First-principles data

| compound | symmetry | case | theory | remark | result | measured |
|---|---|---|---|---|---|---|
| orthorhombic tin monosulfide | Pnma | [010] axis strained uniaxially by -2.25% | DFT-LDA | doubtful: it relaxed to a cell whose proportions differ from the given one's by over 8% | strain energy per atom 2.578 meV atom⁻¹; uniaxial normal stress (compression negative) -1.552 GPa | - |
| Zr4Ga3Ge | Imm2 | - | r2SCAN meta-GGA | - | magnetic moment per atom 0.00 Bohr magnetons per atom | - |
| Hf2IrGe | P2_1/m | Ir-193 Mossbauer data | r2SCAN meta-GGA | - | Ir IS vs. Ir metal 2.08 mm/s | - |
| Ba5Bi5O13 | C2 | - | r2SCAN meta-GGA | - | average Bader volume of Ba 24.8 Å^3; average Bader volume of Bi 19.5 Å^3; average Bader volume of O 15.4 Å^3 | - |
| Zn2NBr | Pna2_1 | - | r2SCAN meta-GGA | - | NLO coefficient d_powder 1.80 pm/V; maximum SHG coefficient d for parallel pump and harmonic polarizations 3.58 pm/V; Miller's rule coefficient Δ 0.032 pm/V | - |
| Cu2(OH)3Cl (copper oxychloride) | C2/m | - | r2SCAN meta-GGA | - | D_calc 3.76 g/cc | Cu2(OH)3Cl (atacamite, Pnma): density = 3.77 g/cm³ (specific gravity) |
| Zr2TiCu2In3 | Amm2 | - | PET-OMat-S (machine-learned potential) | - | bulk modulus 100 GPa | - |
| Ti3MnO8 | Cm | - | HSE06 hybrid DFT | - | magnetic moment per atom 0.25 Bohr magnetons per atom | - |
| KScO2 | R-3m | native Sc interstitial, at the allowed chemical potentials that minimize its formation energy | r2SCAN with HSE06 band edges | further charges may be stable | defect formation energy at the valence band maximum (q = +3) -4.22 eV; defect formation energy at the valence band maximum (q = +2) -0.04 eV; defect formation energy at the valence band maximum (q = +1) 3.57 eV | - |
| lead iodide monolayer in contact with nickel ditelluride | - | - | r2SCAN+rVV10 | - | unrelaxed work of separation W_sep 0.204 J/m^2; interlayer distance 3.66 Å; work function Φ of the contact 4.65 eV; change in vacuum level upon adsorption of the 2D material -0.133 eV | - |
| Gd3CuSnS7 | P6_3 | - | r2SCAN meta-GGA | - | centroid of the Gd-projected phonon DOS 97 cm⁻¹; centroid of the Cu-projected phonon DOS 139 cm⁻¹; centroid of the Sn-projected phonon DOS 149 cm⁻¹; centroid of the S-projected phonon DOS 241 cm⁻¹ | - |
| GaTaO4 (gallium tantalate) | Cmmm | [100] axis strained uniaxially by +2% | GGA-PBEsol | - | volume per atom 11.1 Å³/atom | - |
| Lu2FeS4 | Fd-3m | - | r2SCAN meta-GGA | - | separation of the two highest valence bands in the VBM spin channel 0.10 eV | - |
| LaRh(010) on top of cesium zirconium chloride (110) | - | - | r2SCAN+rVV10 | this method failed a lab check: work of separation | work of separation (WoS) 0.377 J/m^2 | - |
| LiSmGe2 | Pnma | - | r2SCAN meta-GGA | - | average Li Bader charge 0.85 e; average Sm Bader charge 1.48 e; average Ge Bader charge -1.16 e | - |
| Mg2CuIn2 | Ibam | - | r2SCAN meta-GGA | - | real permittivity ε′ at 633 nm -31; absorptive part ε2 of the complex permittivity for 633 nm light 18 | - |